{"formula": "hexagonal Mn3Ge", "xc": "BLYP", "total magnetic moment per formula unit [μB]": 8.28}
{"formula": "HfNb2CrC4", "sg": "R3m", "xc": "LDA (VWN)", "remark": "another spin order may be lower", "total magnetic moment per formula unit [μB]": 1.58}
{"formula": "Fe14NiIr", "sg": "Cmmm", "xc": "r2SCAN", "total magnetic moment per formula unit [μB]": 39.66}
{"formula": "Ag3SbSe2S2", "sg": "C2", "xc": "r²SCAN+rVV10", "total magnetic moment per formula unit [μB]": 0.00}
{"formula": "YMn6Ge6", "sg": "Immm", "xc": "r2SCAN", "total magnetic moment per formula unit [μB]": 0.00}
{"formula": "TlLaSe2", "sg": "R-3m", "xc": "r²SCAN+rVV10", "total magnetic moment per formula unit [μB]": 0.00}
{"formula": "Ti5Te6", "sg": "R-3", "xc": "r²SCAN+rVV10", "remark": "the magnetic order is undecided", "total magnetic moment per formula unit [μB]": 3.85}
{"formula": "SmN (samarium(III) nitride)", "sg": "Fm-3m", "xc": "r2SCAN", "remark": "4f moments left out", "total magnetic moment per formula unit [μB]": 0.00}